Simulation summary

Zr3Sn2Se8 in C2/m, interstitial Zr, in the growth that favours it most | r2SCAN+rVV10 with HSE06 band edges (remark: further charges may be stable) | defect formation energy ΔH_D,q (q = +4, E_F = E_V): -2.04 eV | defect formation energy ΔH_D,q (q = +3, E_F = E_V): -1.17 eV | defect formation energy ΔH_D,q (q = +2, E_F = E_V): -0.29 eV | defect formation energy ΔH_D,q (q = +1, E_F = E_V): 0.60 eV | defect formation energy ΔH_D,q (q = 0, E_F = E_V): 1.49 eV
tetragonal silver magnesium tin sulfide (Ag2MgSnS4) in P-42m, hydrogen interstitial (H_i), in the growth regime where the defect forms most readily | r2SCAN with HSE06 band edges (remark: further charges may be stable) | defect formation energy ΔH_D,q (q = +1, E_F = E_V): 0.30 eV | defect formation energy ΔH_D,q (q = -1, E_F = E_V): 3.30 eV
orthorhombic Ag2BiSbSe4 in Imma, tin dopant on an antimony site (SnSb), in the growth regime where the defect forms most readily | r2SCAN with HSE06 band edges | defect formation energy ΔH_D,q (q = 0, E_F = E_V): 0.41 eV | defect formation energy ΔH_D,q (q = -1, E_F = E_V): 0.41 eV
monoclinic ordered In0.125Al0.875N in Cm, magnesium dopant on an indium site (MgIn), μ_i fixed by the host's decomposition phases | r2SCAN with HSE06 band edges (remark: further charges may be stable) | defect formation energy ΔH_D,q (q = 0, E_F = E_V): 1.19 eV | defect formation energy ΔH_D,q (q = -1, E_F = E_V): 2.15 eV
triclinic SrBi6O4(PO4)4 in P-1, lanthanum dopant on a strontium site (LaSr), in the growth regime where the defect forms most readily | r2SCAN with HSE06 band edges | defect formation energy ΔH_D,q (q = +1, E_F = E_V): -3.43 eV | defect formation energy ΔH_D,q (q = 0, E_F = E_V): 0.56 eV | defect formation energy ΔH_D,q (q = -1, E_F = E_V): 4.88 eV
LiGaSi2O6 clinopyroxene in C2/c, nitrogen dopant on an oxygen site (NO), at (0.11, 0.42, 0.14), Wyckoff 8f, defect E_form minimized over allowed chemical potentials | r2SCAN with HSE06 band edges (remark: The perfect crystal gains by a distortion that a defect or a carrier set off in another calculation, so it is probably unstable at 0 K, and these numbers are for the undistorted form) | defect formation energy ΔH_D,q (q = +1, E_F = E_V): 1.49 eV | defect formation energy ΔH_D,q (q = 0, E_F = E_V): 2.55 eV | defect formation energy ΔH_D,q (q = -1, E_F = E_V): 5.25 eV
monoclinic ordered MgSiAs0.5P1.5 in C2, silicon vacancy defect (VSi), in the growth regime where the defect forms most readily | r2SCAN with HSE06 band edges (remark: further charges may be stable) | defect formation energy ΔH_D,q (q = -4, E_F = E_V): 10.94 eV
pyrite-type MgSe2, sulfur dopant on a selenium site (SSe), in the growth regime where the defect forms most readily | r2SCAN with HSE06 band edges | defect formation energy ΔH_D,q (q = 0, E_F = E_V): 0.30 eV | defect formation energy ΔH_D,q (q = -1, E_F = E_V): 2.43 eV | defect formation energy ΔH_D,q (q = -2, E_F = E_V): 4.83 eV
monoclinic strontium bismuth oxide (SrBi2O4) in C2/m, tin dopant on a bismuth site (SnBi), most favourable growth environment for this defect, position 4i, (x, y, z) = (0.42, 0, 0.73) | r2SCAN+rVV10 with HSE06 band edges | defect formation energy ΔH_D,q (q = +1, E_F = E_V): -0.34 eV | defect formation energy ΔH_D,q (q = 0, E_F = E_V): 1.95 eV | defect formation energy ΔH_D,q (q = -1, E_F = E_V): 3.81 eV
Ba5Ta4O15 in P-3m1, interstitial O, in the growth that favours it most | r2SCAN with HSE06 band edges | defect formation energy ΔH_D,q (q = -2, E_F = E_V): 9.40 eV
MgCdSi2P4 in I-4, Al on Si's site, site 2d at 0 0.5 0.75, in the growth that favours it most | r2SCAN with HSE06 band edges (remark: further charges may be stable) | defect formation energy ΔH_D,q (q = +1, E_F = E_V): 1.04 eV | defect formation energy ΔH_D,q (q = -1, E_F = E_V): 1.62 eV
cubic lutetium aluminum oxide (Lu3Al5O12) in Ia-3d, lutetium self-interstitial (Lu_i), in the growth regime where the defect forms most readily | r2SCAN with HSE06 band edges (remark: further charges may be stable) | defect formation energy ΔH_D,q (q = +3, E_F = E_V): -5.47 eV | defect formation energy ΔH_D,q (q = +1, E_F = E_V): 5.38 eV
trigonal bismuth magnesium oxide (Bi2Mg4O9) in P-3c1, fluorine dopant on an oxygen site (FO), 6f (0.3, 0, 0.25), μ_i fixed by equilibrium with the decomposition products | r2SCAN with HSE06 band edges (remark: further charges may be stable) | defect formation energy ΔH_D,q (q = +1, E_F = E_V): -1.29 eV
orthorhombic ScOCl in Pmmn, fluorine dopant on an oxygen site (FO), in the growth regime where the defect forms most readily | r2SCAN+rVV10 with HSE06 band edges (remark: further charges may be stable) | defect formation energy ΔH_D,q (q = +1, E_F = E_V): -4.07 eV | defect formation energy ΔH_D,q (q = 0, E_F = E_V): 0.72 eV | defect formation energy ΔH_D,q (q = -1, E_F = E_V): 6.07 eV
tetragonal barium praseodymium scandium oxide (BaPr2Sc2O7) in P42/mnm, zirconium dopant on a scandium site (ZrSc), in the growth regime where the defect forms most readily | r2SCAN with HSE06 band edges (remark: further charges may be stable) | defect formation energy ΔH_D,q (q = +1, E_F = E_V): -4.06 eV
stannite Cu2CdGeSe4 in I-42m, antimony dopant on a germanium site (SbGe), in the growth regime where the defect forms most readily | r2SCAN with HSE06 band edges | defect formation energy ΔH_D,q (q = +1, E_F = E_V): 0.51 eV | defect formation energy ΔH_D,q (q = 0, E_F = E_V): 1.22 eV | defect formation energy ΔH_D,q (q = -1, E_F = E_V): 2.33 eV
tetragonal ordered Cd0.5Zn0.5SiP2 in I-4, hydrogen interstitial (H_i), in the growth regime where the defect forms most readily | r2SCAN with HSE06 band edges | defect formation energy ΔH_D,q (q = +1, E_F = E_V): 0.47 eV | defect formation energy ΔH_D,q (q = -1, E_F = E_V): 3.43 eV
tetragonal ordered Cd0.2Zn0.8Se in I-4m2, iron dopant on a zinc site (FeZn), 4e (0, 0, 0.39), under optimal growth conditions for forming this defect | r2SCAN with HSE06 band edges | defect formation energy ΔH_D,q (q = +1, E_F = E_V): -0.46 eV | defect formation energy ΔH_D,q (q = 0, E_F = E_V): 0.29 eV | defect formation energy ΔH_D,q (q = -1, E_F = E_V): 2.65 eV
anatase TiO2, cobalt interstitial (Co_i), in the growth regime where the defect forms most readily | r2SCAN with HSE06 band edges (remark: further charges may be stable) | defect formation energy ΔH_D,q (q = +4, E_F = E_V): -7.76 eV | defect formation energy ΔH_D,q (q = +3, E_F = E_V): -6.97 eV | defect formation energy ΔH_D,q (q = +2, E_F = E_V): -4.86 eV
Pb3GeO5 in P21, #4, Pr substituting for Pb, site 2a at 0.01 0.73 0.5, in the growth that favours it most | r2SCAN with HSE06 band edges (remark: further charges may be stable) | defect formation energy ΔH_D,q (q = +1, E_F = E_V): -1.49 eV | defect formation energy ΔH_D,q (q = 0, E_F = E_V): 1.78 eV
pseudowollastonite-type BaGeO3 in C2/c, oxygen self-interstitial (O_i), in the growth regime where the defect forms most readily | r2SCAN with HSE06 band edges | defect formation energy ΔH_D,q (q = +1, E_F = E_V): 0.96 eV | defect formation energy ΔH_D,q (q = 0, E_F = E_V): 2.25 eV | defect formation energy ΔH_D,q (q = -1, E_F = E_V): 5.60 eV | defect formation energy ΔH_D,q (q = -2, E_F = E_V): 7.66 eV
tetragonal silver cadmium indium selenide (AgCd2InSe4) in I-42m, vanadium dopant on an indium site, in the growth regime where the defect forms most readily | r2SCAN+rVV10 with HSE06 band edges | defect formation energy ΔH_D,q (q = +2, E_F = E_V): 0.50 eV | defect formation energy ΔH_D,q (q = +1, E_F = E_V): 0.42 eV | defect formation energy ΔH_D,q (q = 0, E_F = E_V): 0.77 eV | defect formation energy ΔH_D,q (q = -1, E_F = E_V): 2.56 eV
rhombohedral Ba2MgC6O6N6 in R-3, oxygen-on-nitrogen antisite (ON), μ_i fixed by the host's decomposition phases | r2SCAN with HSE06 band edges (remark: further charges may be stable) | defect formation energy ΔH_D,q (q = 0, E_F = E_V): 3.13 eV | defect formation energy ΔH_D,q (q = -1, E_F = E_V): 7.32 eV | defect formation energy ΔH_D,q (q = -2, E_F = E_V): 13.15 eV
orthorhombic Sr3TeS2 in Immm, tellurium-on-sulfur antisite (TeS), in the growth regime where the defect forms most readily | r2SCAN+rVV10 with HSE06 band edges | defect formation energy ΔH_D,q (q = +1, E_F = E_V): 0.15 eV | defect formation energy ΔH_D,q (q = 0, E_F = E_V): 0.16 eV